Computed values

Within vdW-DF-cx, Cu3ZnO4 (Pmm2) is found to have a conventional cell volume of 85.88 Å³ and a number of atoms in the cell of 8. SiC3 (P-4m2) was studied in TPSS, where its conventional cell volume (4 atoms) equals 32.25 Å³. Within PBEsol, Zr3Ga5 (Pmmm) is found to have a conventional cell volume (Z = 1) of 140.7 Å³ and a volume per atom of 17.59 Å³. Within PBE, Pb3STe2 (I4/mmm) is found to have a conventional cell volume (12 atoms) of 393.5 Å³. Within r2SCAN, SnGeTe2 (R3m) is found to have a conventional cell volume (hexagonal axes) of 365.8 Å³ and a number of formula units Z of 3. Ta2NbMoP4 (Pm) was studied in PET-OMat-S (machine-learned potential), where its conventional cell volume equals 127.5 Å³ and its number of atoms in the cell equals 8. perovskite RbVF3 was studied in PBE+rVV10L, where its conventional cell volume (Z = 1) equals 73.84 Å³ and its volume per atom equals 14.77 Å³. ZrTiV3Ni (R3m) was studied in r2SCAN, where its conventional cell volume (hexagonal axes) equals 269.7 Å³, its number of atoms in the cell equals 18 and its volume per atom equals 14.98 Å³. Within r2SCAN+D4, P3O2Cl2F9 (P1) is found to have a conventional cell volume (16 atoms) of 265.3 Å³. Within PBE+U, natrophilite (NaMnPO4) is found to have a conventional cell volume (28 atoms) of 345.8 Å³ and a volume per atom of 12.35 Å³. Within AM05, HfCo2 (Fd-3m) (remark: doubtful) is found to have a conventional cell volume (Z = 8) of 310.9 Å³. Within PET-OMat-S (machine-learned potential), BeHg3Se2Te2 (Cmm2) is found to have a conventional cell volume (16 atoms) of 476.7 Å³. Within rev-vdW-DF2, TaSe (R-3m) is found to have a conventional cell volume (hexagonal axes, 12 atoms) of 250.6 Å³. Within r2SCAN, SrSnWO5 (Pnma) is found to have a conventional cell volume of 452.2 Å³ and a number of formula units Z of 4. Y2AgSiAs (R3m) was studied in r2SCAN, where its conventional cell volume (hexagonal axes, Z = 3) equals 338.6 Å³. BiTeS (C2/m) was studied in PBEsol, where its conventional cell volume equals 353.9 Å³ and its number of formula units Z equals 4.